We ran r²SCAN on Cr2Pd5Pt5 in C2/m and found that its n(Cr 3d) per atom summed over filled states is 4.8, its occupied Cr 3d band centre relative to EF is -2.02 eV, its n(Pd 4d) per atom summed over filled states is 9.3, its occupied Pd 4d band centre relative to EF is -2.92 eV, its n(Pt 5d) per atom summed over filled states is 9.0 and its occupied Pt 5d band centre relative to EF is -3.33 eV.
We ran DD-r²SCANH+SOC on CaLaLiS3 in C2/m and found that its calculated min. direct gap is 3.391 eV.
We ran r²SCAN with HSE06 band edges on N_Se in BiCuOSe (bismuth copper oxyselenide) in P4/nmm and found that its unpaired electron count at charge 0 is 1 and its unpaired electron count at charge -1 is 0.00.
We ran r²SCAN+D3(BJ) on ordered In2SSe1.5Te0.5 in Pm (at 3 GPa) and found that its length of lattice vector a is 6.850 angstrom, its lattice parameter b is 3.882 angstrom, its lattice constant c is 9.198 angstrom, its D_calc is 6.027 g cm⁻³, its average nearest-neighbor distance is 2.581 angstrom and its shortest Se nearest-neighbour distance is 2.560 angstrom.
We ran r²SCAN on F6Ge2Sr in C2/c and found that its ratio of bulk to shear moduli (K/G) is 1.70, its vl is 2.99 km s⁻¹, its transverse speed of sound is 1.72 km s⁻¹, its mean acoustic wave velocity is 1.90 km s⁻¹, its ΘD is 213 K and its lower limit of lattice thermal conductivity is 0.50 W m-1 K-1.
We ran r²SCAN+U on Ba3Fe4O9 in Im-3 and found that its shear elastic modulus is 32 GPa and its Young's modulus E is 87 GPa.
When La4Ni3O10 in Cmce is calculated with r²SCAN+U, the transport spin polarization Pt is 100 %.
When C6CdCs2FeN6 in Fm-3m (at 4 GPa) is calculated with M11, the calculated min. direct gap is 10.55 eV.
We ran r²SCAN on Ta4MoC4 in I4/m and found that its D_calc is 13.46 g cm⁻³, its decomposition energy ΔEd (compound minus competing phases) is -10 meV per atom, its atomization energy per atom is 8.17 eV/atom and its DOS at the Fermi level is 0.24 per eV per atom.
When GeInS3 in P-31m (at 300 K) is calculated with r²SCAN+rVV10, the cubic-to-harmonic force ratio in percent at classical thermal displacements is 17, the four-phonon share of heat-carrying phonon scattering in per cent is 7 and the coherences' conductivity κC as a percentage of total lattice thermal conductivity is 3.
When HK3MoOS4 in Pmn2_1 is calculated with HSE, the calculated direct band gap is 2.79 eV and the calculated band gap with SOC is 2.79 eV.
When ordered Ga0.5Al0.5As in P-4m2 (+5.4% shear strain between [100] and [001]) is calculated with GGA-PBEsol, the conduction-band effective mass is 0.07 m_e.
When Ce2CoMnO2Sb2 in Pm is calculated with r²SCAN, the N(EF) with SOC is 0.65 per eV per atom.
We ran HISS on Al5W in R32 and found that its minimum optical phonon frequency ω_min at the Γ point (imaginary modes negative) is 164.8 cm^-1.
We ran r²SCAN on CaAl2S4 (calcium thioaluminate) in Pnma and found that its bulk elastic modulus is 62 GPa.
When Ag_Cd in AgCd2GaSe4 in I-42m (in the growth that favours it most) is calculated with r²SCAN+rVV10 with HSE06 band edges, the formation energy with the Fermi level at midgap is 0.39 eV.